Calculated properties

Crystal & Space group & System & Method & Result \\
\hline
monoclinic La$_6$As$_2$TeSe$_3$ & C2/m, monoclinic & - & r2SCAN+rVV10 & stiffness coefficient c$_{46}$ -11.9 GPa \\
Zn3SeS2 & Cc & F on S's site, site 4a at 0.39 0.25 0.63 & r2SCAN with HSE06 band edges & (-/+) CTL above the VBM 2.27 eV; (-/+) CTL below the CBM 0.71 eV \\
K2PbO3 & P63/mcm & - & DFT (r2SCAN) & Pugh's ductility index (B/G) 2.05; longitudinal acoustic velocity 4.46 km/s; speed of sound (transverse waves) 2.43 km/s; mean sound velocity v$_m$ 2.71 km/s; Debye temperature 319 K; κ$_{min}$ 0.81 W/m·K \\
monoclinic MgAgGe$_2$O$_6$ & C2/c, monoclinic & - & DFT (r2SCAN) & ΔE$_{hull}$ 85 meV atom⁻¹; cohesive energy per atom 4.61 eV/atom; theoretical density 5.15 g/cc \\
Cs2Li4SbAs & Pmm2 & - & r2SCAN+rVV10 & formation energy -0.70 eV/atom \\
monoclinic SrMo$_2$O$_{12}$As$_2$ & P2$_1$/c, monoclinic & - & DFT (r2SCAN) & hole effective mass m$_h$* at 6° from the (100) normal 6.8 m₀; hole mass along the b-axis 10 m₀; hole effective mass m$_h$* at 6° from [001] 19 m₀ \\
cubic RuTe$_2$ (ruthenium ditelluride) & Pa$\bar{3}$, cubic & - & DFT (r2SCAN) & maximum phonon frequency 260 cm^-1; highest long-wavelength LO phonon frequency ω$_{LO}$ 260 cm^-1; phonon band center 165 cm^-1; Debye temperature from the first moment of the phonon density of states 316 K; largest phonon DOS gap 0 cm^-1; E$_{ZPE}$ 30.6 meV atom⁻¹ \\
monoclinic Sb$_3$O$_4$Cl & P2/c, monoclinic & - & DFT (r2SCAN) & Fröhlich α (electrons) 3.69; electron polaron binding energy 138 meV; polaron-renormalized electron effective mass 2.1 m₀; mean polar LO phonon energy 36 meV \\
L10 CuNi & P4/mmm, tetragonal & - & DFT (r2SCAN) & stiffness coefficient c$_{11}$ 300 GPa; stiffness coefficient c$_{12}$ 110 GPa; stiffness coefficient c$_{13}$ 170 GPa; stiffness coefficient c$_{33}$ 242 GPa; stiffness coefficient c$_{44}$ 116 GPa; stiffness coefficient c$_{66}$ 38.0 GPa \\
hexagonal SnTa$_4$C$_2$As & P$\bar{6}$m2, hexagonal & - & DFT (r2SCAN) & G 101 GPa; E-modulus 259 GPa; Poisson ratio 0.29; theoretical density 13.1 g/cc; hydrostatic bulk modulus 203 GPa; universal anisotropy factor A$_U$ 0.35 \\
cubic Rh$_4$CaSr & F$\bar{4}$3m, cubic & - & DFT (r2SCAN) & density of states at the Fermi level 1.21 per eV per atom \\
HfTi4N4 & I4/m & - & hybrid DFT (HSE06) & calculated bandgap 0.00 eV \\